Simulation summary

Ge7Si (space group P-4m2, No. 115) | MACE-MPA-0 (machine-learned potential) | unit-cell volume: 183.3 Å³ | number of formula units Z: 1
BeAlAsTe (space group P63mc) | DFT (r2SCAN) | unit-cell volume (Z = 2): 182.7 Å³
In3Se (space group Imm2, No. 44) | HSEsol | unit-cell volume: 207.9 Å³ | number of atoms in the cell: 8 | volume per atom: 25.99 Å³
Pd3BiTe (space group R3, No. 146) | DFT (r2SCAN) | unit-cell volume (hexagonal axes): 329.7 Å³ | number of formula units Z: 3
LuTi2B2O (space group Cmmm, No. 65) | DFT (PBE) | unit-cell volume (12 atoms): 137.6 Å³ | volume per atom: 11.47 Å³
USn (space group P4/mmm) | optB86b-vdW | unit-cell volume: 47.26 Å³ | number of atoms in the cell: 2
LuInAl2O6 (space group P-3m1, No. 164) | r2SCAN+rVV10 | unit-cell volume: 110.0 Å³ | number of atoms in the cell: 10
NiSnS (space group P2_13, No. 198) | DFT (r2SCAN) | unit-cell volume (Z = 4): 203.8 Å³ | volume per atom: 16.98 Å³
Rb3TaS4 (space group I-43m, No. 217) | DFT (r2SCAN) | unit-cell volume (Z = 2): 525.9 Å³
TaNbMn (space group Imma, No. 74) | MACE-MPA-0 (machine-learned potential) | unit-cell volume (Z = 4): 190.2 Å³ | volume per atom: 15.85 Å³
Pt3SeS5 (space group Cm, No. 8) | r2SCAN+D3(BJ) | unit-cell volume (18 atoms): 341.9 Å³
MgZnO2 (space group P4/mmm, No. 123) | DFT (r2SCAN) | unit-cell volume (4 atoms): 38.13 Å³
CrP5O15 (space group P2_1/m, No. 11) | r2SCAN+U+rVV10 | unit-cell volume: 567.4 Å³ | number of formula units Z: 2 | volume per atom: 13.51 Å³
ZrNbC2 (space group R-3m, No. 166) | PET-MAD-S 1.6 (machine-learned potential) | unit-cell volume (hexagonal axes): 144.5 Å³ | number of atoms in the cell: 12
K3VSe4 (space group I-43m) | DFT (r2SCAN) | unit-cell volume (16 atoms): 501.0 Å³
Y5Sn3 (space group P63/mcm) | LAK | unit-cell volume (Z = 2): 474.9 Å³
HfTi3C2Sb2 (space group P3m1, No. 156) | DFT (r2SCAN) | unit-cell volume (8 atoms): 124.2 Å³ | volume per atom: 15.53 Å³
Mn3WO6 (space group R-3, No. 148) | r2SCAN+U | unit-cell volume (hexagonal axes): 717.0 Å³ | number of atoms in the cell: 60
HgCdS2 (space group P3m1) | DFT (PBE) | unit-cell volume: 107.0 Å³ | number of formula units Z: 1
TiTaW2 (space group P4/mmm, No. 123) | DFT (PBE) | unit-cell volume: 66.43 Å³ | number of formula units Z: 1
Zr2ZnC (space group R-3m, No. 166) | DFT (r2SCAN) | unit-cell volume (hexagonal axes, 12 atoms): 200.3 Å³
Rb2AgSn3S8 (space group R3m, No. 160) | r2SCAN+rVV10 | unit-cell volume (hexagonal axes): 1187 Å³ | number of atoms in the cell: 42 | volume per atom: 28.27 Å³
α-lithium nitride | DFT (r2SCAN) | unit-cell volume: 43.51 Å³ | number of formula units Z: 1
HgCr2S4 (mercury chromium sulfide) (space group Fd-3m, No. 227) | vdW-DF-cx | unit-cell volume: 1065 Å³ | number of atoms in the cell: 56
La2PtAl6Si4 (space group R-3m, No. 166) | DFT (PBEsol) | unit-cell volume (hexagonal axes): 791.6 Å³ | number of formula units Z: 3
Pd8TeSe (space group C2, No. 5) | DFT (r2SCAN) | unit-cell volume: 321.6 Å³ | number of atoms in the cell: 20
NiCuIn (space group P3m1, No. 156) | SevenNet-0 (machine-learned potential) | unit-cell volume (6 atoms): 91.25 Å³
Sc2ZrN3 (space group P-3m1, No. 164) | DFT (PBEsol) | unit-cell volume: 68.08 Å³ | number of atoms in the cell: 6 | volume per atom: 11.35 Å³
CsCl-type ZrZn | DFT (r2SCAN) | unit-cell volume: 36.70 Å³ | number of atoms in the cell: 2
Cr3Fe (space group Pm-3n, No. 223) | DFT (r2SCAN) | unit-cell volume: 96.56 Å³ | number of formula units Z: 2
Y4ScIr5 (space group P4/mmm, No. 123) | DFT (r2SCAN) | unit-cell volume (Z = 1): 192.2 Å³
In3GaTe10 (space group Cm, No. 8) | HSE06+D3 | unit-cell volume: 975.8 Å³ | number of atoms in the cell: 28 | volume per atom: 34.85 Å³